DFT results

With r2SCAN, we obtain for Cs3AlH6 [No. 225] an electron density of states mass of 0.99 m_e, an effective density of conduction states at 300 K of 2.5e+19 per cm³, a distance to the next conduction band of 1.18 eV, a hole mass of 1.3 m_e, a hole density of states mass of 9.6 m_e and an effective density of valence states at 300 K of 7.5e+20 per cm³. Calculations on Ag2CuTaTe4 [P-42m] with r²SCAN+rVV10 yield an electron density of states mass of 1.7 m_e, an effective density of conduction states at 300 K of 5.8e+19 per cm³, a distance to the next conduction band of 0.35 eV, a hole mass of 0.59 m_e, a hole density of states mass of 0.74 m_e and an effective density of valence states at 300 K of 1.6e+19 per cm³. With r2SCAN, we obtain for Ba6Sc2Ga4O15 [No. 13] an electron density of states mass of 0.58 m_e, an effective density of conduction states at 300 K of 1.1e+19 per cm³, a distance to the next conduction band of 0.06 eV, a hole mass of 6.0 m_e, a hole density of states mass of 5.2 m_e and an effective density of valence states at 300 K of 3e+20 per cm³. With r²SCAN+rVV10, we obtain for C4H7Cl3O [P21/c] an electron density of states mass of 3.1 m_e, an effective density of conduction states at 300 K of 1.4e+20 per cm³, a distance to the next conduction band of 0.00 eV, a hole mass of 6.2 m_e, a hole density of states mass of 7.8 m_e and an effective density of valence states at 300 K of 5.5e+20 per cm³. With r²SCAN+rVV10, we obtain for K2TlTaTe4 [No. 82] an electron density of states mass of 1.3 m_e, an effective density of conduction states at 300 K of 3.8e+19 per cm³, a distance to the next conduction band of 0.63 eV, a hole mass of 3.3 m_e, a hole density of states mass of 6.3 m_e and an effective density of valence states at 300 K of 4e+20 per cm³. Calculations on TlGa3I4 [No. 65] with r²SCAN+rVV10 yield an electron density of states mass of 0.43 m_e, an effective density of conduction states at 300 K of 7.2e+18 per cm³, a distance to the next conduction band of 0.02 eV, a hole mass of 0.29 m_e, a hole density of states mass of 0.34 m_e and an effective density of valence states at 300 K of 5.1e+18 per cm³. With r2SCAN, we obtain for Na2PdF4 [No. 14] an electron density of states mass of 33 m_e, an effective density of conduction states at 300 K of 4.8e+21 per cm³, a distance to the next conduction band of 0.00 eV, a hole mass of 2.6 m_e, a hole density of states mass of 7.5 m_e and an effective density of valence states at 300 K of 5.1e+20 per cm³. With r²SCAN+rVV10, we obtain for K3AsSe4 [No. 62] an electron density of states mass of 0.75 m_e, an effective density of conduction states at 300 K of 1.6e+19 per cm³, a distance to the next conduction band of 0.14 eV, a hole mass of 2.8 m_e, a hole density of states mass of 3.8 m_e and an effective density of valence states at 300 K of 1.9e+20 per cm³. With r2SCAN, we obtain for Ac3TaO7 [No. 63] an electron density of states mass of 6.4 m_e, an effective density of conduction states at 300 K of 4e+20 per cm³, a distance to the next conduction band of 0.16 eV, a hole mass of 2.3 m_e, a hole density of states mass of 3.9 m_e and an effective density of valence states at 300 K of 2e+20 per cm³. With r²SCAN+rVV10, we obtain for K3NbBr2Cl6 [No. 12] an electron density of states mass of 4.9 m_e, an effective density of conduction states at 300 K of 2.7e+20 per cm³, a distance to the next conduction band of 0.02 eV, a hole mass of 5.7 m_e, a hole density of states mass of 5.2 m_e and an effective density of valence states at 300 K of 3e+20 per cm³. With r2SCAN, we obtain for rutile-like Mn(dca)2 an electron density of states mass of 4.6 m_e, an effective density of conduction states at 300 K of 2.5e+20 per cm³, a distance to the next conduction band of its spin of 0.07 eV, a hole density of states mass of 25 m_e, an effective density of valence states at 300 K of 3.2e+21 per cm³ and a distance to the next valence band of its spin of 0.42 eV. With r²SCAN+rVV10, we obtain for CsKWS4 [P21/m] an electron density of states mass of 4.2 m_e, an effective density of conduction states at 300 K of 2.1e+20 per cm³, a distance to the next conduction band of 0.01 eV, a hole mass of 1.4 m_e, a hole density of states mass of 3.2 m_e and an effective density of valence states at 300 K of 1.4e+20 per cm³.